r2SCAN meta-GGA predicts that LiLuW2O8 (P2/c) has a rms displacement along one axis at 0 K (Li) of 0.096 Å, a rms displacement along one axis at 0 K (Lu) of 0.032 Å, a rms displacement along one axis at 0 K (W) of 0.029 Å and a rms displacement along one axis at 0 K (O) of 0.056 Å.
r2SCAN meta-GGA gives Sm3InN (Pm-3m) a rms displacement along one axis at 0 K (Sm) of 0.035 Å, a rms displacement along one axis at 0 K (In) of 0.040 Å and a rms displacement along one axis at 0 K (N) of 0.058 Å.
r2SCAN meta-GGA predicts that Cd2Os2O7 (Fd-3m) has a rms displacement along one axis at 0 K (Cd) of 0.040 Å, a rms displacement along one axis at 0 K (Os) of 0.025 Å and a rms displacement along one axis at 0 K (O) of 0.057 Å.
r2SCAN+U predicts that CoGeF6 (R-3, no. 148) has a rms displacement along one axis at 0 K (Co) of 0.042 Å, a rms displacement along one axis at 0 K (Ge) of 0.036 Å and a rms displacement along one axis at 0 K (F) of 0.062 Å.
r2SCAN meta-GGA predicts that LuCu2O4 (I41/a, no. 88) has a rms displacement along one axis at 0 K (Lu) of 0.029 Å, a rms displacement along one axis at 0 K (Cu) of 0.037 Å and a rms displacement along one axis at 0 K (O) of 0.052 Å.
r2SCAN+rVV10 gives Ba2Bi2O2Te3 (C2/m) a rms displacement along one axis at 0 K (Ba) of 0.040 Å, a rms displacement along one axis at 0 K (Bi) of 0.036 Å, a rms displacement along one axis at 0 K (O) of 0.062 Å and a rms displacement along one axis at 0 K (Te) of 0.043 Å.
r2SCAN+U predicts that BaMn2(P2O7)2 (P-1, no. 2) has a rms displacement along one axis at 0 K (Ba) of 0.041 Å, a rms displacement along one axis at 0 K (Mn) of 0.039 Å, a rms displacement along one axis at 0 K (P) of 0.041 Å and a rms displacement along one axis at 0 K (O) of 0.058 Å.
r2SCAN meta-GGA gives B2 CsAu a rms displacement along one axis at 0 K (Cs) of 0.052 Å and a rms displacement along one axis at 0 K (Au) of 0.052 Å.
r2SCAN meta-GGA predicts that Ag3TiF7 (R3m, no. 160) has a rms displacement along one axis at 0 K (Ag) of 0.046 Å, a rms displacement along one axis at 0 K (Ti) of 0.041 Å and a rms displacement along one axis at 0 K (F) of 0.067 Å.
r2SCAN+rVV10 gives MnGeSe3 (R-3, no. 148) a rms displacement along one axis at 0 K (Mn) of 0.048 Å, a rms displacement along one axis at 0 K (Ge) of 0.043 Å and a rms displacement along one axis at 0 K (Se) of 0.046 Å.
r2SCAN meta-GGA gives LiRuF6 (R-3, no. 148) a rms displacement along one axis at 0 K (Li) of 0.092 Å, a rms displacement along one axis at 0 K (Ru) of 0.038 Å and a rms displacement along one axis at 0 K (F) of 0.067 Å.
r2SCAN meta-GGA gives MnPt7 (Fm-3m, no. 225) a rms displacement along one axis at 0 K (Mn) of 0.043 Å and a rms displacement along one axis at 0 K (Pt) of 0.029 Å.
r2SCAN meta-GGA gives K2PbO3 (Cmc21, no. 36) a rms displacement along one axis at 0 K (K) of 0.062 Å, a rms displacement along one axis at 0 K (Pb) of 0.033 Å and a rms displacement along one axis at 0 K (O) of 0.067 Å.
r2SCAN+rVV10 predicts that MnPtS4 (C2/m, no. 12) has a rms displacement along one axis at 0 K (Mn) of 0.043 Å, a rms displacement along one axis at 0 K (Pt) of 0.029 Å and a rms displacement along one axis at 0 K (S) of 0.048 Å.
r2SCAN meta-GGA gives SrAu3In3 (Pmmn, no. 59) a rms displacement along one axis at 0 K (Sr) of 0.048 Å, a rms displacement along one axis at 0 K (Au) of 0.039 Å and a rms displacement along one axis at 0 K (In) of 0.041 Å.
r2SCAN meta-GGA predicts that SmMoO4F (P21/c, no. 14) has a rms displacement along one axis at 0 K (Sm) of 0.033 Å, a rms displacement along one axis at 0 K (Mo) of 0.035 Å, a rms displacement along one axis at 0 K (O) of 0.063 Å and a rms displacement along one axis at 0 K (F) of 0.065 Å.